tetragonal HgCdSe₂ in P4̄m2 | PET-MAD-S 1.6 (machine-learned potential) | unit-cell volume 117.3 Å³ | number of formula units Z 1 | volume per atom 29.32 Å³
tetragonal NS₂ in P4₂nm | rev-vdW-DF2 | cell volume V 460.1 Å³ | number of atoms in the cell 24
rhombohedral InZnPSe in R3m | MACE-MPA-0+D3(BJ) (machine-learned potential) | unit cell volume (hexagonal axes, Z = 3) 291.8 Å³
Zr6C5O in C2/m | r²SCAN | unit-cell volume (Z = 2) 310.1 Å³
trigonal Zr₄Ca₃O₄ in P3̄m1 | r²SCAN | cell volume V (Z = 1) 177.3 Å³
trigonal BNTe in P321 | r²SCAN | cell volume V (Z = 3) 178.6 Å³ | volume per atom 19.84 Å³
rhombohedral AlSiTe in R3̄m | DFT-LDA | unit cell volume (hexagonal axes, Z = 6) 476.5 Å³
tetragonal GaCu₂BTe₄ in I4̄ | PET-OMAD-S (machine-learned potential) | volume of the unit cell (Z = 2) 384.8 Å³ | volume per atom 24.05 Å³
orthorhombic Mg₂CaS₃ in Immm | MACE-MPA-0 (machine-learned potential) | conventional cell volume 236.1 Å³ | number of formula units Z 2 | volume per atom 19.68 Å³
orthorhombic HgCdMgSe₃ in C222₁ | PBEsol+D3(BJ) (remark: doubtful: this method may have relaxed the cell to another structure than the given one) | unit cell volume (24 atoms) 636.9 Å³
Sr2ZnWO6 in Fm-3m | GGA-PBEsol | unit cell volume (Z = 4) 500.1 Å³ | volume per atom 12.50 Å³
monoclinic Sn₃Ge₄Si₃ in Cm | GGA-PBEsol (remark: doubtful: it relaxed to a cell whose proportions differ from the given one's by over 8%) | volume of the conventional unit cell 504.5 Å³ | number of formula units Z 2
tetragonal hafnium titanate in P4/mmm | MACE-MPA-0 (machine-learned potential) | conventional cell volume (6 atoms) 60.99 Å³
monoclinic Ga₅Sb₃As₂ in C2 | SevenNet-0 (machine-learned potential) | unit cell volume 546.5 Å³ | number of formula units Z 2
tetragonal Zn₃CdSe₄ in I4̄2m | r2SCAN+rVV10 | unit-cell volume 380.6 Å³ | number of atoms in the cell 16 | volume per atom 23.79 Å³
monoclinic HfSnBr₆ in C2/m | HSE06+D3 (remark: doubtful: two programs disagree under rev-vdW-DF2) | unit cell volume (16 atoms) 548.5 Å³